First-principles data

crystal	space group	method	valence spin splitting [meV]	valence spin splitting coefficient α [eV Å]	conduction spin splitting [meV]	conduction spin splitting coefficient α [eV Å]
CaTc2O8	P-3m1	r2SCAN + spin-orbit coupling	0.00	0.00	0.00	0.00